Computed values

Compound	Space group	Case	Theory	Result	lab value
L-FMg2N	-	p-type transport	HSE06 + SOC	thermoelectric power at 600 K and a carrier density of 1e+18 cm⁻³ 766 μV/K; thermoelectric power at 600 K and a carrier density of 1e+19 cm⁻³ 568 μV/K; thermoelectric power at 600 K and a carrier density of 1e+20 cm⁻³ 369 μV/K; thermoelectric power at 600 K and a carrier density of 1e+21 cm⁻³ 174 μV/K	-
ScCoNi	Imma	-	r2SCAN	μ_0M_s 0.31 T; spin polarization ratio at the Fermi level -44 %	-
Mn2S4V	P-1, No. 2	at 600 K	r2SCAN	phonon frequency below which 50% of the heat is carried 60 cm⁻¹; phonon frequency below which 90% of the heat is carried 148 cm⁻¹	-
AuCu3	Pmm2	-	HSE06	calculated band gap 0.00 eV	AuCu3 (Fm-3m): band gap = 0 eV (a metal, no gap)
Ta(110)/PtCoO2(11−20) (delafossite structure)	-	-	r2SCAN+rVV10	separation between the metal and substrate slabs 1.66 angstrom	-
Sb4Sc3Ti	Cmmm, No. 65	-	r2SCAN	ρλ product along the least favorable axis 70.7 ×10⁻¹⁶ Ω m²	-
C6Cs	P6_3/mmc, No. 194	-	r2SCAN	calculated band gap 0.00 eV	-
Cs2F6V	Immm, No. 71	-	r2SCAN+U shifted to the HSE06 gap	refractive index in the long-wavelength limit 1.51; high-frequency dielectric constant 2.28; refractive index at 589 nm 1.52; Δn(λ → ∞) 0.014; birefringence at a wavelength of 589 nm 0.015; Abbe's number 55	-